Calculated properties

In2NbSbO8 [Cm, #8]; MACE-MPA-0 (machine-learned potential); conventional cell volume (Z = 2) 354.7 Å³; volume per atom 14.78 Å³
Ra5Hg3Sb [Cmcm]; r2SCAN+D4; conventional cell volume 1529 Å³; number of atoms in the cell 36
YNi2Si2 [I4/mmm]; MACE-MPA-0 (machine-learned potential); conventional cell volume 152.2 Å³; number of formula units Z 2; volume per atom 15.22 Å³
KFe3(HAsO4)2(AsO4)2 [C2/c, #15]; r2SCAN+U; conventional cell volume 1363 Å³; number of formula units Z 4; volume per atom 13.11 Å³
PtSbTe4 [P2/m]; r2SCAN+rVV10; conventional cell volume (6 atoms) 170.1 Å³
ScInAl2O6 [R3]; DFT (PBEsol); conventional cell volume (hexagonal axes, 30 atoms) 299.7 Å³; volume per atom 9.990 Å³
Hf4CuZn [P4/mmm, #123]; MACE-MPA-0 (machine-learned potential); conventional cell volume 115.6 Å³; number of formula units Z 1
BiZrO4 [P-1, #2]; r2SCAN+rVV10; conventional cell volume (Z = 4) 313.2 Å³; volume per atom 13.05 Å³